Computed values

We ran r2SCAN+rVV10 on Cs2SnTe5 (I4/mcm) and found that its incompressibility is 19 GPa. When Ce2MgNa3S6 (C2/m, No. 12) is calculated with hybrid DFT (HSE06), the theoretical smallest direct band-gap energy Eg,dir is 0.13 eV.